Computed values

LiCoO2(10-14) (R-3m)/Ba2ZrO4(110) (I4/mmm) junction | r2SCAN+rVV10 | work per unit area to separate the interface into two free surfaces: 0.89 J m-2 | shortest interfacial contact distance: 1.90 angstrom | potential step due to the interface dipole: 0.48 eV
P-3m1 MgI2(01-11) on P-4m2 Si3Ge(112) [diamond structure (110)] | r2SCAN+rVV10 | work per unit area to separate the interface into two free surfaces: 0.557 J m-2 | shortest interfacial contact distance: 2.56 angstrom | potential step due to the interface dipole: 0.0677 eV
bilayer of NaI(H2O)2 | r2SCAN+rVV10 | energy per unit area required to separate the layers: 0.349 J m-2 | shear stiffness: 16.9 GPa/nm | interlayer gap between outermost atomic planes: 2.008 angstrom
TaC(100) (Fm-3m)/SrBi2O4(100) (C2/m) junction | r2SCAN+rVV10 (remark: this method failed a lab check: work of separation) | work per unit area to separate the interface into two free surfaces: 0.659 J m-2
MgTe(11-20) (P6_3mc)/Tb2O2Te(102) (I4/mmm) junction, fit 2 | r2SCAN+rVV10 | work per unit area to separate the interface into two free surfaces: 0.626 J m-2 | shortest interfacial contact distance: 1.95 angstrom | potential step due to the interface dipole: 1.83 eV
Fm-3m PtIn2(111) on P63/mmc YSF(0001) | r2SCAN+rVV10 (remark: this method failed a lab check: work of separation) | work per unit area to separate the interface into two free surfaces: 0.41 J m-2
NiS(10-11) (R3m)/MgAl2O4(111) (Fd-3m) junction | r2SCAN+rVV10 (remark: this method failed a lab check: work of separation) | work per unit area to separate the interface into two free surfaces: 1.65 J m-2
ZnSnAs2(110) (I-42d)/AlInAs2(100) (P-4m2) [zincblende (110)] junction | r2SCAN+rVV10 | reversible work per unit area to separate the interface into two free surfaces: 1.70 J m-2 | shortest interfacial contact distance: 2.43 angstrom | interface dipole barrier: 0.00 eV
F-43m GaAs(110) on P213 ZrOS(110) | r2SCAN+rVV10 | work per unit area to separate the interface into two free surfaces: 1.22 J m-2 | shortest interfacial contact distance: 2.43 angstrom | potential step due to the interface dipole: 0.211 eV
Ti(0001) on Al-ended Ti3AlC2(0001) (312 MAX structure) | r2SCAN+rVV10 (remark: this method failed its lab check) | reversible work per unit area to separate the interface into two free surfaces: 3.66 J m-2 | work of adhesion (limited to the metal's work of cohesion): 3.66 J m-2
TbMg(110) (Pm-3m)/BaCu2Se2(001) (Pnma) junction | r2SCAN+rVV10 (remark: this method failed a lab check: work of separation) | work per unit area to separate the interface into two free surfaces: 2.52 J m-2
Nb2GaC(0001) (P6_3/mmc)/Bi2Te2Se(0001) (R-3m) junction | r2SCAN+rVV10 (remark: this method failed a lab check: work of separation) | work per unit area to separate the interface into two free surfaces: 2.24 J m-2
Mo2GaC(10-12) (P6_3/mmc)/PtCoO2(01-12) (R-3m) junction | r2SCAN+rVV10 | work per unit area to separate the interface into two free surfaces: 2.41 J m-2 | shortest interfacial contact distance: 2.02 angstrom | work function difference (film minus the substrate): -0.972 eV
CrN(100) (Fm-3m)/NbBO4(100) (I4_1/amd) junction | r2SCAN+rVV10 | work per unit area to separate the interface into two free surfaces: 1.30 J m-2 | shortest interfacial contact distance: 1.97 angstrom | potential step due to the interface dipole: -1.20 eV
P63/m Ba4Ta2O9(0001) on R-3m Bi2Se3(0001) | r2SCAN+rVV10 | work per unit area to separate the interface into two free surfaces: 0.23 J m-2 | shortest interfacial contact distance: 3.30 angstrom | potential step due to the interface dipole: -1.12 eV
F-43m BP(110) on Fm-3m NaF(100), fit 2 | r2SCAN+rVV10 | work per unit area to separate the interface into two free surfaces: 0.259 J m-2 | shortest interfacial contact distance: 2.99 angstrom | potential step due to the interface dipole: 0.184 eV